Calculated properties

According to HSE, the (0001) facet of Nb$_4$O$_{15}$Sr$_5$ (No. 165) (terminated by Sr over 3 O, from the bulk band edges) has a surface EA of 1.98 eV. According to r²SCAN+rVV10, Br$_6$Na$_3$Tl (No. 14) (remark: without LO-TO splitting) has a highest optical phonon frequency at Γ of 189 cm^-1. According to r²SCAN with HSE06 band edges, V$_\text{Pt}$ in lithium hexahydridoplatinate(IV) (No. 225) (in equilibrium with the host's decomposition products) has a formation energy at the VBM for charge state +2 of -4.36 eV, a formation energy at the VBM for charge state +1 of -0.62 eV, a formation energy at the VBM for charge state 0 of 2.67 eV, a formation energy at the VBM for charge state -1 of 7.32 eV and a formation energy at the VBM for charge state -2 of 11.21 eV. At the r²SCAN level, ScZr$_8$ (No. 191) shows a bulk modulus B$_0$ of 93 GPa. At the r²SCANh level, K2Mg3Pb2 (Ibam) shows a formation energy from the elements of -0.20 eV per atom. At the HSE06+D3 level, Cu2InSe3 (Cc) shows a density ρ of 5.99 g/cc and an E$_{compound}$ − E$_{competing}$ phases of 50 meV atom⁻¹. According to r²SCAN + spin-orbit coupling, hole carriers in GeO$_4$Pd (No. 12) has a thermoelectric power (TEP) at 600 K with doping of 1e+18 per cubic centimetre of 773 uV/K, a thermoelectric power (TEP) at 600 K with doping of 1e+19 per cubic centimetre of 574 uV/K, a thermoelectric power (TEP) at 600 K with doping of 1e+20 per cubic centimetre of 377 uV/K and a thermoelectric power (TEP) at 600 K with doping of 1e+21 per cubic centimetre of 188 uV/K. According to r²SCAN, MgNb6O16 (P1) has a volume per atom of 12.0 Å3/atom. According to HISS, β-Al2TiO5 (Cmcm) has a calculated smallest valence-to-conduction band gap at the same k-point of 5.973 eV, a hole effective mass (harmonic mean over directions) of 0.962 m_e, a VRH shear modulus G of 111.1 GPa, a VRH-averaged elastic modulus E of 284.6 GPa, a polycrystalline Poisson's ratio ν (Hill average) of 0.281 and a longitudinal wave speed c$_L$ in a polycrystal of 9.819 km s⁻¹. In the lab, it shows a Young's modulus of 18 GPa (300 to 1260 K, mean over range, likely microcracked ceramic) and a Poisson's ratio of 0.2. At the GGA-PBEsol level, AlGaNb$_2$Zr$_2$ (No. 99) shows a volume per atom of 18.7 Å3/atom. According to r²SCAN with HSE06 band edges, In$_\text{W}$ in silver indium tungstate (No. 13) (remark: further charges may be stable) has a spectral width of the emission at T = 300 K (e⁻ capture, initial q = -1) of 0.37 eV. At the r²SCAN level, B$_2$OsTb (No. 62) shows an electronic density of states N(E$_F$) with SO coupling of 0.32 per eV per atom. According to r²SCAN, Al$_2$GeLaPd (No. 107) has a La 5d partial density of states at the Fermi level per eV per La atom of 0.42, a La 4f partial density of states at the Fermi level per eV per La atom of 0.056, a Pd 4d partial density of states at the Fermi level per eV per Pd atom of 0.10, an Al 3p partial density of states at the Fermi level per eV per Al atom of 0.21, a Ge 4s partial density of states at the Fermi level per eV per Ge atom of 0.010 and a Ge 4p partial density of states at the Fermi level per eV per Ge atom of 0.14. According to r²SCAN, Nb$_4$PtTa$_4$ (No. 139) has a volume per atom of 17.6 Å3/atom. According to r²SCAN+U, B$_4$BiCr$_3$O$_{12}$ (No. 155) has a vibrational Helmholtz energy A$_{vib}$ at 50 K of 101 meV atom⁻¹, a vibrational Helmholtz energy A$_{vib}$ at 100 K of 100 meV atom⁻¹, a vibrational Helmholtz energy A$_{vib}$ at 200 K of 94 meV atom⁻¹, a vibrational Helmholtz energy A$_{vib}$ at 298 K of 83 meV atom⁻¹, a vibrational Helmholtz energy A$_{vib}$ at 600 K of 18 meV atom⁻¹ and a vibrational Helmholtz energy A$_{vib}$ at 1000 K of -118 meV atom⁻¹. According to r²SCAN+rVV10 shifted to the HSE06 gap, KMgNpTe$_3$ (No. 11) has a n$_∞$ of 2.41, a high-frequency dielectric constant ε$_∞$ of 5.79, a refractive index at a wavelength of 589 nm of 2.79, a birefringence Δn at long wavelengths of 0.175, a refractive-index anisotropy at 589 nm of 0.408 and a threshold energy for direct absorption of 1 per micrometer of 2.11 eV. According to r²SCAN+rVV10 with HSE06 band edges, Pbam Bi2Al4O9(100) on P-4m2 AlInP2(112) [zincblende (110)] has a valence-band offset (Bi$_2$Al$_4$O$_9$ minus AlInP$_2$) of -2.38 eV and a conduction-band offset (Bi$_2$Al$_4$O$_9$ minus AlInP$_2$) of -0.71 eV. According to r²SCAN, N$_2$TiY$_2$ (No. 11) has a formation energy from the elements of -1.46 eV per atom. At the r²SCAN level, PbPtCrO6 (P-31c) shows a conduction-band effective mass of 5.30 m_e. According to r²SCAN, Sr3Ni2In3 (Cmcm) has a ħω_p of 2.94 eV, a root-mean-square Fermi velocity of 4.16 ×10⁵ m/s, a λ × ρ$_0$ of 25.3 ×10⁻¹⁶ Ω m², a plasma frequency along the direction where it is lowest of 1.40 eV, a largest principal plasma frequency of 4.34 eV and a resistivity–mean free path product along the best axis of 11.7 ×10⁻¹⁶ Ω m². At the r²SCAN+U level, AgCoO$_8$Se$_2$ (No. 12) shows an energy above the convex hull of 4 meV atom⁻¹ and a density ρ of 4.72 g/cc. At the r²SCAN level, N$_4$Rb$_2$TiW (No. 82) (ε$_{biax}$ = -1% in the (001) plane) shows a hole effective mass (harmonic mean over directions) of 0.704 m_e, an energy relative to the unstrained structure of 1.160 meV atom⁻¹ and a mean in-plane normal stress in the tension-positive convention of -1.013 GPa. According to r²SCAN+rVV10, CaTe$_2$Y (No. 166) has an electronic density of states N(E$_F$) with SO coupling of 0.42 per eV per atom. At the r²SCAN+U level, CuMnTeO6 (P42nm) shows a volume per atom of 10.4 Å3/atom.